| Formula | Space group | Case | Functional | Remark | Energy relative to the I-42d order [meV/atom] |
|---|---|---|---|---|---|
| orthorhombic ordered GaAs₀.₅Sb₀.₅ | Fdd2 | I4̄ ordering | SevenNet-0 (machine-learned potential) | - | 0.000 |
| orthorhombic ordered In₀.₅Ga₀.₅Bi | Amm2 | - | OFR2 | doubtful: it includes the strain energy of another functional's geometry | 8.644 |